r2SCAN meta-GGA run on CuNiPdPt (space group P4mm, No. 99) finished: modulus of the Ni atomic spin moment with SO coupling = 1.05 μ_B, modulus of the Pd atomic spin moment with SO coupling = 0.24 μ_B, modulus of the Pt atomic spin moment with SO coupling = 0.28 μ_B, spin contribution to the total magnetic moment with SOC = 1.51 μB per formula unit
r2SCAN meta-GGA run on Ac3Mg2O9Tc (space group P-3m1, No. 164) finished: modulus of the Tc atomic spin moment with SO coupling = 1.11 μ_B, spin contribution to the total magnetic moment with SOC = 2.00 μB per formula unit
r2SCAN+U run on BiMn3(BO3)4 (space group C2) finished: modulus of the Mn atomic spin moment with SO coupling = 3.35 μ_B, spin contribution to the total magnetic moment with SOC = 4.00 μB per formula unit
r2SCAN meta-GGA run on Li3MnPu2S6 (space group C2/m, No. 12) finished: modulus of the Mn atomic spin moment with SO coupling = 4.39 μ_B, modulus of the Pu atomic spin moment with SO coupling = 4.13 μ_B, spin contribution to the total magnetic moment with SOC = 3.70 μB per formula unit
r2SCAN+rVV10 run on Cl6InLiNp (space group P-31c, No. 163) finished: modulus of the Np atomic spin moment with SO coupling = 2.73 μ_B, spin contribution to the total magnetic moment with SOC = 2.87 μB per formula unit
r2SCAN meta-GGA run on AmNpO6Ra2 (space group Fm-3m, No. 225) finished: modulus of the Np atomic spin moment with SO coupling = 1.73 μ_B, modulus of the Am atomic spin moment with SO coupling = 5.04 μ_B
r2SCAN+rVV10 run on Cs3Ac2NpSe6 (space group C2/m) finished: modulus of the Np atomic spin moment with SO coupling = 3.63 μ_B
r2SCAN meta-GGA run on CoSbSc (space group P-62m, No. 189) finished: modulus of the Co atomic spin moment with SO coupling = 1.31 μ_B
r2SCAN meta-GGA run on IrNi3 (space group Pmmn, No. 59) finished: modulus of the Ni atomic spin moment with SO coupling = 0.86 μ_B, modulus of the Ir atomic spin moment with SO coupling = 0.90 μ_B, spin contribution to the total magnetic moment with SOC = 3.33 μB per formula unit
r2SCAN+U+rVV10 run on AuBrCl3Fe (space group P1, No. 1) finished: modulus of the Fe atomic spin moment with SO coupling = 3.82 μ_B, modulus of the Cl atomic spin moment with SO coupling = 0.13 μ_B
r2SCAN+rVV10 run on Ba3MnS6Th (space group R-3c, No. 167) finished: modulus of the Mn atomic spin moment with SO coupling = 4.34 μ_B
r2SCAN meta-GGA run on FNNp (space group Pmmn, No. 59) finished: modulus of the Np atomic spin moment with SO coupling = 2.49 μ_B, spin contribution to the total magnetic moment with SOC = 2.87 μB per formula unit
r2SCAN+U+rVV10 run on RbCo2SnCl8 (space group R-3) finished: modulus of the Co atomic spin moment with SO coupling = 2.52 μ_B, modulus of the Sn atomic spin moment with SO coupling = 0.23 μ_B, spin contribution to the total magnetic moment with SOC = 5.00 μB per formula unit
r2SCAN meta-GGA run on FeMg2Pt5 (space group Pbam, No. 55) finished: modulus of the Fe atomic spin moment with SO coupling = 3.46 μ_B
r2SCAN+U+rVV10 run on Cl6Fr3Mo (space group P-31c, No. 163) finished: modulus of the Mo atomic spin moment with SO coupling = 2.17 μ_B, spin contribution to the total magnetic moment with SOC = 3.00 μB per formula unit
r2SCAN meta-GGA run on KNp2PdS4 (space group Cmcm, No. 63) finished: modulus of the Pd atomic spin moment with SO coupling = 0.15 μ_B, modulus of the Np atomic spin moment with SO coupling = 3.23 μ_B, spin contribution to the total magnetic moment with SOC = 6.76 μB per formula unit
r2SCAN meta-GGA run on CmMnSbO (space group P4/nmm) finished: abs(m_s) on Cm (SOC) = 6.20 μ_B, modulus of the Mn atomic spin moment with SO coupling = 4.01 μ_B
r2SCAN meta-GGA run on RhPt6Au (space group P4/mmm) finished: modulus of the Rh atomic spin moment with SO coupling = 0.95 μ_B, modulus of the Pt atomic spin moment with SO coupling = 0.25 μ_B, spin contribution to the total magnetic moment with SOC = 2.40 μB per formula unit
r2SCAN meta-GGA run on LuCmN2 (space group R-3m, No. 166) finished: abs(m_s) on Cm (SOC) = 6.26 μ_B, spin contribution to the total magnetic moment with SOC = 6.82 μB per formula unit
r2SCAN+rVV10 run on CGd3I3 (space group P2_1/m, No. 11) finished: modulus of the Gd atomic spin moment with SO coupling = 7.00 μ_B, modulus of the C atomic spin moment with SO coupling = 0.16 μ_B
r2SCAN meta-GGA run on BaCoIrGe2 (space group I-4m2) finished: modulus of the Co atomic spin moment with SO coupling = 0.48 μ_B
r2SCAN meta-GGA run on KLiPuS3 (space group Cmcm) finished: modulus of the Pu atomic spin moment with SO coupling = 3.83 μ_B, spin contribution to the total magnetic moment with SOC = 3.85 μB per formula unit
r2SCAN+U+rVV10 run on CsI6MgV (space group C2, No. 5) finished: modulus of the V atomic spin moment with SO coupling = 2.02 μ_B, spin contribution to the total magnetic moment with SOC = 2.01 μB per formula unit
r2SCAN+U run on Ba2CuHgO4 (space group P4/mmm, No. 123) finished: modulus of the Cu atomic spin moment with SO coupling = 0.56 μ_B
r2SCAN meta-GGA run on Li2Tl2IrO6 (space group C2/m) finished: modulus of the Ir atomic spin moment with SO coupling = 0.44 μ_B, spin contribution to the total magnetic moment with SOC = 0.88 μB per formula unit
r2SCAN meta-GGA run on Gd2IrO6 (space group P2_12_12_1, No. 19) finished: modulus of the Gd atomic spin moment with SO coupling = 6.82 μ_B, modulus of the Ir atomic spin moment with SO coupling = 1.03 μ_B
r2SCAN meta-GGA run on MnAu6Zn5 (space group P2/m) finished: modulus of the Mn atomic spin moment with SO coupling = 4.18 μ_B
r2SCAN meta-GGA run on Li3NpSe6V2 (space group P-1, No. 2) finished: modulus of the Np atomic spin moment with SO coupling = 3.06 μ_B, modulus of the V atomic spin moment with SO coupling = 2.13 μ_B, spin contribution to the total magnetic moment with SOC = 7.88 μB per formula unit
r2SCAN meta-GGA run on BaKNpO4 (space group I4mm, No. 107) finished: modulus of the Np atomic spin moment with SO coupling = 1.62 μ_B, spin contribution to the total magnetic moment with SOC = 1.91 μB per formula unit
r2SCAN meta-GGA run on GeRhU (space group Pnma, No. 62) finished: modulus of the U atomic spin moment with SO coupling = 1.88 μ_B, modulus of the Rh atomic spin moment with SO coupling = 0.12 μ_B
r2SCAN+U run on BaF6Pu (space group R-3m, No. 166) finished: modulus of the Pu atomic spin moment with SO coupling = 3.35 μ_B, spin contribution to the total magnetic moment with SOC = 3.84 μB per formula unit
r2SCAN+rVV10 run on Tl3AgNp2S6 (space group C2/m) finished: modulus of the Np atomic spin moment with SO coupling = 2.77 μ_B